Calculated properties

compound	symmetry	method	Fröhlich polaron binding energy E$_p$ (hole) [meV]	electron polaron binding energy (Fröhlich model) [meV]
CsAgSe4	P212121	r2SCAN	22	17
Zn$_4$SeS$_3$	#215	r2SCAN	39	20